Calculated properties

Ni2CuSn [Fm-3m] by r2SCAN meta-GGA => C11 171 GPa, C12 170 GPa, C44 98.4 GPa